- In5As2Sb3 [I-4m2, tetragonal]: DFT-PBEsol lowest optical-branch frequency at the BZ center (negative for an imaginary mode) 33.02 cm-1, Tr(κ_L)/3 at 300 K 8.200 W/mK, κ_ph(300 K) perpendicular to the c axis 9.152 W/mK, average κ_L at 300 K (isotopically pure) 8.225 W/mK
- Cu2Ti3O8 [C2/m, monoclinic]: r2SCAN+U+rVV10 maximum local moment m_max 0.71 μ_B, spontaneous magnetization 0.00 T, energetic preference for ferromagnetism over the lowest-lying alternative ordering -5 meV per magnetic atom
- Hf5ZrZn4 [P4/mmm]: DFT-r2SCAN cell volume per atom 18.8 Å³/atom
- Ba2Pt5Si [I4mm, tetragonal], As substitutional on Si, 1 in 4: SOGGA density of states within about 0.4 eV of the Fermi energy 0.333 states/eV per atom
- SnGe4O9 [C2, monoclinic]: DFT-HSE06 net spin moment 0.00 μB per atom
- In2V0.375Ti0.625O5 [Pna21], random alloy: r2SCAN+U heat of mixing 0.1 meV per atom, alloy interaction parameter 0.003 eV per shared site, net spin magnetic moment per atom 0.05 μB per atom, D_calc 6.29 g/cc, volume in excess of the Vegard's law prediction 0.0 %
- NpPtPH [P3m1]: DFT-r2SCAN intraband plasma frequency 4.11 eV, Fermi velocity v_F (rms) 5.86 ×10⁵ m/s, product of resistivity and mean free path 18.6 ×10⁻¹⁶ Ω m², minimum unscreened plasma frequency 2.91 eV, maximum plasma frequency 5.80 eV, product of resistivity and electron mean free path along the most favourable axis 11.0 ×10⁻¹⁶ Ω m²
- monoclinic NbAs2(10-1)/cubic PtSn2(110): r2SCAN+rVV10 work per unit area to separate the interface into two free surfaces 0.991 J/m2, minimum atom–atom distance between film and substrate 2.47 angstrom, contact potential difference 0.681 eV
- AuInTe2 [P1, triclinic], -0.8% biaxial strain in the (001) plane: DFT-HSE06 calculated bandgap energy 1.58 eV
- Al3InS4F4 [P3m1, trigonal]: DFT (LDA) hole eff. mass (directional harmonic avg.) 2.071 m0
- glassy Te₈₃Se₁₁Ge₆: r2SCAN with HSE06's shift (remark: a learned potential made the glass) refractive index n at λ = 1550 nm 4.579
- KTl3(SeO3)2 [C2/m, monoclinic]: DFT-r2SCAN hole effective mass at 2° from the c* axis 0.76 m0, effective mass of holes at 2° to the a-axis 1.8 m0, b-axis hole effective mass 6.0 m0
- Y2ZnIn [P4/mmm, tetragonal], (110) face, 12.7 Å film: LDA (VWN) density of states within about 0.2 eV of the Fermi energy 1.012 states/eV per atom
- TeSe2 [P21]: r2SCAN and r2SCAN+rVV10 electronic dielectric constant 11.4, ionic part of the relative permittivity 4.81, refractive index n 3.38, birefringence 1.003, normal-incidence reflectivity from ε_∞ 0.295, electronic contribution to the polarizability 17.3 Å³ per formula unit
- zinc-blende GaAs [F-43m], In on Ga's site next to Sn on Ga's site: DFT-HSE06 binding energy (positive means attraction) for Fermi level at the valence band maximum -0.01 eV, binding energy (positive means attraction) for Fermi level in the middle of the gap -0.01 eV, binding energy (positive means attraction) for Fermi level at the conduction band minimum -0.01 eV, binding energy (positive means attraction) for neutral defects -0.01 eV
- Sr3SbBO3 [P63/mmc]: DFT-r2SCAN average frequency weighted by the Sr partial VDOS 125 cm-1, average frequency weighted by the Sb partial VDOS 97 cm-1, average frequency weighted by the B partial VDOS 883 cm-1, average frequency weighted by the O partial VDOS 446 cm-1